According to PBE, CsLiTa2O6 (Fm-3m) has a unit cell volume of 533.0 Å³ and a number of formula units Z of 4.
At the r2SCAN level, Cu$_{2}$ZnIn$_{2}$Se$_{5}$ (Cm) shows a unit cell volume of 484.4 Å³ and a number of atoms in the cell of 20.
According to HSE06, HfV$_{2}$O$_{6}$ (C2/m) has a conventional cell volume of 245.3 Å³ and a number of formula units Z of 2.
At the PET-MAD-S 1.6 (machine-learned potential) level, RhIn$_{2}$ (Fm-3m) shows a unit cell volume (Z = 4) of 253.4 Å³.
At the LDA level, FeIrMnAl (F-43m) (remark: doubtful) shows a conventional cell volume (Z = 4) of 190.7 Å³.
According to r2SCAN, Ag$_{2}$GaAlO$_{4}$ (P-3m1) has a cell volume V of 92.00 Å³ and a number of formula units Z of 1.
According to r2SCAN, Ba3Zn2Ga4 (P-62m) has a unit cell volume of 258.7 Å³ and a number of formula units Z of 1.
At the r²SCAN+rVV10 level, C11H19NO4 (P1) shows a cell volume V (35 atoms) of 285.9 Å³.
At the N12 level, Li$_{2}$Be$_{2}$PAs (P-6m2) shows a unit cell volume of 82.43 Å³ and a number of formula units Z of 1.
At the PBEsol level, ZnCd3O4 (P-43m) shows a unit cell volume of 120.4 Å³, a number of formula units Z of 1 and a volume per atom of 15.05 Å³.
According to r2SCAN, PmCu$_{3}$S$_{3}$ (R-3) has a volume of the conventional unit cell (hexagonal axes, 42 atoms) of 761.5 Å³ and a volume per atom of 18.13 Å³.
According to PET-OMat-S+D3(BJ) (machine-learned potential), ordered Ge$_{1.5}$Si$_{1.5}$N$_{4}$ (Imm2) has a unit cell volume (28 atoms) of 255.1 Å³.